First-principles data

When ZB InAs is calculated with r2SCAN, the unit cell volume (Z = 4) is 228.0 Å³.